Calculated properties

Formula  Symmetry  Theory  Remark  Undoped Seebeck coefficient (300 K) [μV/K]  Undoped Seebeck coefficient (600 K) [μV/K]  Undoped Seebeck coefficient (900 K) [μV/K]
orthorhombic mercury cadmium telluride HgCdTe<sub>2</sub>  Pmn2<sub>1</sub>  r²SCAN+SOC  The undoped crystal's own electrons and holes change the coefficient by 10 μV/K or more up to 10¹⁸ per cm³ at 300 K, up to 10¹⁹ at 600 K and up to 10²⁰ at 900 K, and the second set's often at heavier doping and lower temperature too. Those values, of which some even have their sign reversed, hang on the gap, and on giving electrons and holes the same relaxation time. r2SCAN usually makes a gap too narrow. HSE06 gives these bands a gap of 0.45 eV  -178  -118  -99